First-principles data

Formula & Space group & Theory & Result \\
\hline
Zn₃Sb₂O₈ & P2₁/c, #14 & revPBE+D3(BJ) & unit-cell volume 348.4 Å³; number of atoms in the cell 26 \\
barium titanium hafnium oxide BaTi₂HfO₆ & P4/mmm, #123 & DFT-PBEsol & unit-cell volume 116.3 Å³; number of formula units Z 1 \\
LuVNO & P4/mmm, #123 & DFT-HSE06 & unit-cell volume 47.43 Å³; number of atoms in the cell 4 \\
Ga2Al2P3Sb & Cmm2 & DFT-r2SCAN & unit-cell volume (16 atoms) 358.4 Å³ \\
Rh3Pt & Cmmm & DFT-PBEsol & unit-cell volume 111.0 Å³; number of atoms in the cell 8 \\
Li4WO5 & I4 & DFT-r2SCAN & unit-cell volume 176.7 Å³; number of atoms in the cell 20; volume per atom 8.834 Å³ \\
indium hafnium sulfide InHf₄S₈ & F4̄3m, #216 & DFT-r2SCAN & unit-cell volume (52 atoms) 1174 Å³ \\
Ti-Ta-Ru compound TiTaRu₂ & P4/mmm, #123 & DFT-PBEsol & unit-cell volume (4 atoms) 59.15 Å³ \\
PtAg2F & R3m & DFT-r2SCAN & unit-cell volume (hexagonal axes, 12 atoms) 175.6 Å³; volume per atom 14.63 Å³ \\
Zn₂SnTe₃Se & Cm, #8 & DFT-PBEsol & unit-cell volume (14 atoms) 412.2 Å³ \\
InGe₂P & Cm, #8 & r2SCAN+rVV10 & unit-cell volume (Z = 4) 399.0 Å³; volume per atom 24.94 Å³ \\
TlFeO2 & P-62c & DFT-r2SCAN & unit-cell volume (24 atoms) 486.0 Å³ \\
Ba₇As₄O & C2/m, #12 & r2SCAN+rVV10 & unit-cell volume 866.2 Å³; number of atoms in the cell 24 \\
AgCd₃Ga₅AlN₆ & P3m1, #156 & DFT-r2SCAN & unit-cell volume (16 atoms) 217.3 Å³ \\
nickel silicide NiSi₉ & R3̄m, #166 & DFT-r2SCAN & unit-cell volume (hexagonal axes, 120 atoms) 2178 Å³ \\
scandium platinum phosphide ScPtP & Pnma, #62 & DFT-r2SCAN & unit-cell volume 189.5 Å³; number of formula units Z 4; volume per atom 15.79 Å³ \\